Formula  Theory  Remark  Result
R-3m B6P(10-11) on F-43m InP(110)  r²SCAN+rVV10 with HSE06 band edges  -  valence band discontinuity ΔEv (positive if higher in B6P) -0.401 eV; conduction band discontinuity ΔEc (positive if higher in B6P) 1.42 eV
Pnma gadolinium aluminate (001)/Immm Rb2PtS2(001) interface  r²SCAN+rVV10 with HSE06 band edges  4f levels left out  valence band discontinuity ΔEv (positive if higher in GdAlO3) -4.41 eV; conduction band discontinuity ΔEc (positive if higher in GdAlO3) 0.02 eV
F-43m boron nitride (100)/Immm K2PtS2(001) interface  r²SCAN+rVV10 with HSE06 band edges  -  valence band discontinuity ΔEv (positive if higher in BN) 0.68 eV; conduction band discontinuity ΔEc (positive if higher in BN) 4.06 eV
P21/c lead sesquioxide (10-1)/P21/c lanthanum disilicate (001) interface  r²SCAN+rVV10 with HSE06 band edges  -  valence band discontinuity ΔEv (positive if higher in Pb2O3) 1.10 eV; conduction band discontinuity ΔEc (positive if higher in Pb2O3) -3.86 eV